DFT (r2SCAN) gives ScBC in P6₃/mmc a quadrupole coupling size (B) of 0.285 MHz, a highest NQR line (B) of 0.142 MHz and a field gradient Vzz (C) of -0.02 ×10²¹ V/m².
DFT (r2SCAN) gives NaEuFeH₆ in F4̄3m a quadrupole coupling size (Eu) of 107 MHz, a highest NQR line (Eu) of 32.0 MHz, a field gradient Vzz (Fe) of 8.62 ×10²¹ V/m², a field gradient's asymmetry (Fe) of 0.00, a field gradient Vzz (H) of 0.85 ×10²¹ V/m² and a field gradient's asymmetry (H) of 0.22.
DFT (r2SCAN) predicts that perovskite CaTcO₃ has a quadrupole coupling size (Tc) of 2.66 MHz and a highest NQR line (Tc) of 0.427 MHz.
r2SCAN+rVV10 gives MnTi₂Te₆ in C2/m a quadrupole coupling size (Ti) of 12.5 MHz and a highest NQR line (Ti) of 2.62 MHz.
r2SCAN+U gives double perovskite Sr₂CoUO₆ a quadrupole coupling size (Co) of 96.7 MHz and a highest NQR line (Co) of 20.7 MHz.
r2SCAN+U gives PaNbMoO₆ in P3̄1c a quadrupole coupling size (Mo) of 1.92 MHz, a highest NQR line (Mo) of 0.544 MHz, a field gradient Vzz (O) of 4.61 ×10²¹ V/m², a field gradient's asymmetry (O) of 0.72, a quadrupole coupling size (O) of 2.85 MHz and a highest NQR line (O) of 0.790 MHz.
DFT (r2SCAN) gives Cu₂AsSe₄ in P4̄2m a quadrupole coupling size (As) of 15.3 MHz, a highest NQR line (As) of 7.67 MHz, a field gradient Vzz (Se) of 43.3 ×10²¹ V/m² and a field gradient's asymmetry (Se) of 0.16.
DFT (r2SCAN) predicts that LaRuGe in P4/nmm has a quadrupole coupling size (Ru) of 24.2 MHz, a highest NQR line (Ru) of 7.27 MHz, a field gradient Vzz (Ge) of -1.26 ×10²¹ V/m², a field gradient's asymmetry (Ge) of 0.00, a quadrupole coupling size (Ge) of 5.98 MHz and a highest NQR line (Ge) of 0.997 MHz.
DFT (r2SCAN) predicts that Ba₂(HF)₃(AsF₆)(BF₄)₂F in P6₃/mmc has a quadrupole coupling size (B) of 0.126 MHz, a highest NQR line (B) of 0.063 MHz, a field gradient Vzz (As) of 0.073 ×10²¹ V/m², a field gradient's asymmetry (As) of 0.00, a quadrupole coupling size (As) of 0.551 MHz and a highest NQR line (As) of 0.275 MHz.
DFT (r2SCAN) gives MgCuAgAu in P4/nmm a quadrupole coupling size (Cu) of 2.86 MHz, a highest NQR line (Cu) of 1.43 MHz, a field gradient Vzz (Ag) of 1.52 ×10²¹ V/m² and a field gradient's asymmetry (Ag) of 0.00.
DFT (r2SCAN) predicts that LaZnAlGe₂ in P3m1 has a quadrupole coupling size (Zn) of 7.29 MHz, a highest NQR line (Zn) of 2.19 MHz, a field gradient Vzz (Al) of -0.74 ×10²¹ V/m², a field gradient's asymmetry (Al) of 0.00, a quadrupole coupling size (Al) of 2.61 MHz and a highest NQR line (Al) of 0.782 MHz.
r2SCAN+rVV10 gives CsRbAg2I4 in I222 a quadrupole coupling size (I) of 583 MHz and a highest NQR line (I) of 174 MHz.